DFT results

Compound & Symmetry & Method & Result \\
\hline
Y5PdAu4 & P4/mmm & r2SCAN & principal component of the electric field gradient at the palladium site -0.42 ×10²¹ V/m²; EFG asymmetry (Pd) 0.00; magnitude of C_Q(Pd) 6.77 MHz; highest Pd NQR frequency 2.03 MHz \\
Ni3GaB & P63/mmc & r2SCAN & colour parameter L* 72; CIELAB a* 1; CIELAB yellow-blue coordinate b* 6; CIELAB chroma C* 6 \\
Ba2LuIrO6 & Fm-3m & r2SCAN & formation energy -2.6 eV atom⁻¹ \\
CeNi2Sn2 & P4/nmm & r2SCAN & Ce-projected spin moment magnitude from a calculation with spin-orbit coupling 0.94 Bohr magnetons \\